LDA gives Zr2TiNi (P4/mmm, #123) a bulk modulus K of 134 GPa.

r²SCAN+rVV10 with HSE06 band edges predicts that a selenium vacancy defect in Ba6Te3SeS2 (C2/m, #12) (remark: further charges may be stable) has a charge-state transition level (+2/+1) referenced to the VBM of 1.05 eV, a charge-state transition level (+2/+1) under the CBM of 1.30 eV, a charge-state transition level (+1/0) referenced to the VBM of 2.25 eV and a charge-state transition level (+1/0) under the CBM of 0.10 eV.

r²SCAN+rVV10 predicts that K2Ac2US6 (C2/m, #12) has an electron DOS mass m_de of 6.4 m_e, an effective density of states for electrons at T = 300 K of 4.1e+20 cm^-3, an energy offset of the next same-spin conduction band of 0.05 eV, an energy separation to the opposite-spin conduction band minimum of 0.71 eV, a hole effective mass of 9.0 m_e and a m_dh* of 7.7 m_e.

r²SCAN predicts that LuPb2 (P6/mmm) has a net magnetic moment μ of 0.00 Bohr magnetons per atom.

r²SCAN gives Ti6TaFe5 (Immm, #71) a Ti 3d orbital occupancy per atom of 2.9, an occupied Ti 3d band centre relative to E_F of -1.72 eV, a Ta 5d orbital occupancy per atom of 4.4, an occupied Ta 5d band centre relative to E_F of -1.59 eV, a Fe 3d orbital occupancy per atom of 6.9 and an occupied Fe 3d band centre relative to E_F of -2.03 eV.

r²SCAN gives NaMgCoH6 (F-43m, #216) a CBM effective mass of 0.65 m_e.

r²SCAN gives Ba3SeO6 (R-3, #148) an atomic volume of 15.8 Å3/atom.

r²SCAN gives the (110) surface of marcasite-type RuP2 (Pnnm) (ending in P over P and 2 Ru) a WF of 4.87 eV.

the study of a defect (r²SCAN, against HSE06's band edges) predicts that a magnesium interstitial in CuIn2AsS2 (I-4m2, #119) has a mid-gap defect formation energy in the most favourable chemical-potential limit of 1.66 eV and a ΔE_f of the interstitial (E_F at mid-gap, μ of the pure element) of -0.54 eV.

r²SCAN predicts that CaNi4Ga (Cmmm) has an elastic constant C44 of 52.9 GPa, an elastic constant C55 of 89.4 GPa and an elastic constant C66 of 54.3 GPa.

r²SCAN gives Ba(SCN)Cl (P2_1/m, #11) a hole mass along the a-axis of 1.4 m_e and a hole effective mass along [010] of 3.8 m_e.

r²SCAN predicts that Y3Ru2Ga4 (C2/m, #12) has an ε_1 at 633 nm of -2.8 and an imaginary relative permittivity (2nk) at 633 nm of 19.

r²SCAN+U gives Cs2BaU2O7 (I4/mmm, #139) a net magnetic moment μ of 0.00 Bohr magnetons per atom.

r²SCAN predicts that CsMgAgS2 (Cmme, #67) has a CBM effective mass of 0.46 m_e.

LDA predicts that a bromine atom occupying a sulfur lattice site (site 1 of 2) in Pb7S3Se4 (C2/m, #12) (substitution level 1/9) (remark: doubtful: it includes the strain energy of another functional's geometry) has a substitution energy E_sub of -0.10 eV.

r²SCAN predicts that a (100)-oriented film of LaAgAsF (≈8-Å-thick layer, indices in the ordered crystal's lattice basis) has an ionization potential of 3.72 eV.

r²SCAN gives V3Rh4Pt (Pmma, #51) a V 3d projected DOS at the Fermi level (states/eV per V atom) of 0.64, a Rh 4d projected DOS at the Fermi level (states/eV per Rh atom) of 0.47 and a Pt 5d projected DOS at the Fermi level (states/eV per Pt atom) of 0.42.

r²SCAN gives La3RhIrPtSn3 (P-6) a wavelength of the dip in reflectivity of 470 nm and a R at the reflectance dip of 45 %.

r²SCAN predicts that Pb3(AsO4)2 (P21/c) has a hole effective mass along [010] of 1.2 m_e and a hole mass along the a-axis of 2.7 m_e.

HSE12 gives BaOs4Sb12 (Im-3, #204) an electronic DOS in a window of about ±0.4 eV centered on the Fermi energy of 0.584 states/eV per atom.

HSE gives the La4MnOS6(11-20) surface (P6_3mc, #186) (outermost layer S, subsurface LaS and La2MnOS2, from the bulk band edges) a surface ionization potential of 6.64 eV.

HSE gives Ti3InN (Pm-3m, #221) (ε_biax = +1% in the (001) plane) a calculated bandgap of 0.00 eV.

AM05 predicts that LaYAgZn (F-43m, #216) has a lowest ω_opt(Γ) (< 0 if imaginary) of 79.84 cm^-1.

vdW-DF-C09 gives ScNi2Si2 (I4/mmm, #139) an atomic volume of 13.7 Å3/atom.